Formula	Symmetry	Method	Mean Bader charge (Ti) [e]	Mean Bader charge (Ru) [e]
Ti2Ru	I4/mmm, #139	r2SCAN	0.89	-1.74